Calculated properties

r2SCAN predicts that SrY2BiSe6 (Pc) has a cell volume of 1129 Å³ and a number of formula units Z of 4.
HSE06 gives Ga3AlN4 (R3m) a volume of the conventional unit cell (hexagonal axes) of 267.1 Å³ and a number of formula units Z of 3.
WC predicts that AlGa (Cmcm) has a conventional cell volume of 146.8 Å³ and a number of atoms in the cell of 8.
PBEsol gives ScTaC2 (Imma) a conventional cell volume (Z = 8) of 363.6 Å³.